Task: estimate the r²SCAN result for orthorhombic Pt5Y2Zn5 (Pmmm).
Answer: width of hyperbolic range 0.00 eV and mean interband ε2 from 800 to 2500 nm 39

Q: What does r²SCAN give for tetragonal AuIrSc2 (P4/mmm)?
A: The electrons per atom (filled shells, Sc 3d) is 1.9, the band centre from the Fermi level (filled shells, Sc 3d) is -2.76 eV, the electrons per atom (filled shells, Ir 5d) is 8.1, the band centre from the Fermi level (filled shells, Ir 5d) is -2.78 eV, the electrons per atom (filled shells, Au 5d) is 9.6 and the band centre from the Fermi level (filled shells, Au 5d) is -5.56 eV.

Q: What does PBEsol give for Sr2GeO4 (Ama2) (-1% biaxial strain in the (010) plane)?
A: The volume is 15.2 Å³ per atom.

Task: estimate the r²SCAN result for monoclinic Ca2CrO12Re2(0 1 0) (C2/c) (without spin polarization).
Answer: surface energy 0.31 J/m²

Q: What does r²SCAN+U+rVV10 shifted to the HSE06 gap give for trigonal BiCl6CsV (P312)?
A: The refractive index at 589 nm (across c) is 1.85 and the refractive index at 589 nm (along c) is 1.80.

Q: What does r²SCAN give for cubic Ca3Ga2O12Si3 (Ia-3d)?
A: The mean phonon frequency (Ca) is 245 cm-1, the mean phonon frequency (Ga) is 232 cm-1, the mean phonon frequency (Si) is 579 cm-1 and the mean phonon frequency (O) is 502 cm-1.

Q: What does HSE06 give for orthorhombic Cs2C3HO3N3·2H2O (Imm2)?
A: The theoretical band gap is 5.98 eV.

Q: What does r²SCAN give for a neutral bromine monovacancy (V_Br) in hexagonal Br3FrNi (P6_3/mmc) (30-atom supercell)?
A: The net spin moment of the cell is 11 μB and the largest spin moment on one atom is 1.552 μB.